DFT results

According to r2SCAN+rVV10, amorphous hafnium scandium oxynitride (Sc/(Hf+Sc) = 0.48, N/(N+O) = 0.5) (remark: a learned potential made the glass) has a density of 7.30 g/cm³. According to DFT (r2SCAN), W2Ge in P4/nmm has a density of 15.83 g/cm³, an energy above competing phases of 83 meV/atom, a cohesive energy of 6.52 eV/atom and a states at Fermi level of 0.25 per eV per atom. At the r2SCAN+rVV10 level, BiZn2RhO5 in P21/m shows a density of 7.51 g/cm³, an energy above competing phases of 128 meV/atom and a cohesive energy of 4.15 eV/atom. According to r2SCAN+rVV10, Rb4Ge2Sb2OS7I2 in P1 has a density of 3.71 g/cm³, an energy above competing phases of 46 meV/atom and a cohesive energy of 3.47 eV/atom. According to r2SCAN+U, CaHoV2O6 in Pc has a density of 6.12 g/cm³ and an energy above competing phases of -3 meV/atom. At the r2SCAN+rVV10 level, a-Ge0.18As0.27Sb0.05Te0.5 (remark: a learned potential made the glass) shows a density of 5.394 g/cm³, a Young's modulus of 22.5 GPa, a mean coordination of 2.72, a mean bond length of 2.643 Å and a formation energy of 0.0710 eV/atom. According to DFT (r2SCAN), amorphous Fe0.53Co0.34Zr0.13 alloy (remark: a learned potential made the glass; some cells are partly ordered) has a density of 7.87 g/cm³. According to DFT (r2SCAN), TiNbB2 in Amm2 has a density of 6.13 g/cm³, an energy above competing phases of -1 meV/atom, a cohesive energy of 6.75 eV/atom and a states at Fermi level of 0.40 per eV per atom. According to DFT (r2SCAN), Ca16NiS15 in Im-3m has a density of 2.66 g/cm³, an energy above competing phases of 53 meV/atom and a cohesive energy of 4.83 eV/atom. According to DFT (r2SCAN), GaNbWO6 in P21/c has a density of 7.44 g/cm³, an energy above competing phases of 60 meV/atom and a cohesive energy of 6.16 eV/atom. At the r2SCAN+D3(BJ) level, GaSbOS2 in P4/nmm shows a density of 4.910 g/cm³, a mean distance to the nearest neighbour of 2.296 Å, a lattice constant a of 3.672 Å, a lattice constant c of 13.62 Å and a mean distance from the Ga site to its 4 nearest neighbours of 2.033 Å. According to DFT (r2SCAN), CaCuBi in P63/mmc has a density of 6.98 g/cm³, an energy above competing phases of 50 meV/atom, a cohesive energy of 3.33 eV/atom and a states at Fermi level of 0.03 per eV per atom. According to DFT (r2SCAN), TaPd2Ge3 in P21/m has a density of 10.34 g/cm³, an energy above competing phases of 49 meV/atom, a cohesive energy of 4.97 eV/atom and a states at Fermi level of 0.35 per eV per atom. According to DFT (r2SCAN), Sr4TiTa3O12 in P4/mmm has a density of 7.31 g/cm³, an energy above competing phases of 38 meV/atom, a cohesive energy of 6.72 eV/atom and a states at Fermi level of 0.23 per eV per atom. At the r2SCAN+U level, BaSr2Fe2O6 in I4/mmm shows a density of 5.40 g/cm³ and an energy above competing phases of 29 meV/atom. At the DFT (r2SCAN) level, Mn3OF5 in Cmmm shows a density of 4.13 g/cm³, an energy above competing phases of 28 meV/atom and a cohesive energy of 4.60 eV/atom. According to DFT (r2SCAN), HfNiSi in Pnma has a density of 10.18 g/cm³, an energy above competing phases of -44 meV/atom, a cohesive energy of 6.14 eV/atom and a states at Fermi level of 0.12 per eV per atom. According to DFT (r2SCAN), FeCoAl3 in P4/mmm has a density of 5.36 g/cm³, an energy above competing phases of 37 meV/atom, a cohesive energy of 4.36 eV/atom and a states at Fermi level of 0.29 per eV per atom. At the DFT (r2SCAN) level, Au2InSn2Si3 in P63/mmc shows a density of 8.28 g/cm³, an energy above competing phases of 290 meV/atom, a cohesive energy of 3.54 eV/atom and a states at Fermi level of 0.39 per eV per atom. According to DFT (r2SCAN), Ti2NbC3 in P-3m1 has a density of 5.91 g/cm³, an energy above competing phases of 10 meV/atom, a cohesive energy of 7.33 eV/atom and a states at Fermi level of 0.25 per eV per atom. At the DFT (r2SCAN) level, Cs2NbF6 in P-3m1 shows a density of 4.53 g/cm³, an energy above competing phases of -15 meV/atom and a cohesive energy of 4.73 eV/atom. At the DFT (r2SCAN) level, copper(I) phosphate in P-43m shows a density of 5.31 g/cm³. At the DFT (r2SCAN) level, silver gallium selenide in P42/m shows a density of 4.462 g/cm³, a mean distance to the nearest neighbour of 2.452 Å, a lattice constant a of 6.310 Å, a lattice constant c of 6.271 Å and a mean distance from Ag to its 2 nearest neighbours of 2.495 Å. In the lab, AgGaSe2 (chalcopyrite, I-42d) shows a density of 5.84 g/cm³ (X-ray). At the r2SCAN+rVV10 level, Li4RuH6 in R-3c shows a density of 2.43 g/cm³, an energy above competing phases of -65 meV/atom and a cohesive energy of 2.96 eV/atom. According to r2SCAN+rVV10, PbTiSnO6 in P-1 has a density of 7.31 g/cm³, an energy above competing phases of 23 meV/atom and a cohesive energy of 5.27 eV/atom. At the r2SCAN+rVV10 level, Ba2Si2P in Fmmm shows a density of 3.99 g/cm³, an energy above competing phases of 91 meV/atom, a cohesive energy of 4.26 eV/atom and a states at Fermi level of 0.25 per eV per atom. According to r2SCAN+rVV10, TbNiIn2 in Cmcm has a density of 9.15 g/cm³, an energy above competing phases of -17 meV/atom and a states at Fermi level of 0.43 per eV per atom. At the r2SCAN+U level, Mg3VO4 in Cmmm shows a density of 4.10 g/cm³ and an energy above competing phases of 6 meV/atom. According to DFT (r2SCAN), amorphous Ni0.61Ta0.29Si0.1 alloy (remark: a learned potential made the glass) has a density of 11.8 g/cm³. According to DFT (r2SCAN), Sc5As4S in Immm has a density of 4.63 g/cm³, an energy above competing phases of 4 meV/atom, a cohesive energy of 5.17 eV/atom and a states at Fermi level of 0.22 per eV per atom. According to DFT (r2SCAN), FePtPd14 in Amm2 has a density of 12.15 g/cm³, a mean distance to the nearest neighbour of 2.733 Å, a lattice constant a of 9.025 Å, a lattice constant b of 5.516 Å, a lattice constant c of 9.555 Å and a mean distance from the Pd site to its 12 nearest neighbours of 2.763 Å. According to DFT (r2SCAN), triclinic strontium pyrovanadate has a density of 4.04 g/cm³, an energy above competing phases of -33 meV/atom and a cohesive energy of 6.02 eV/atom.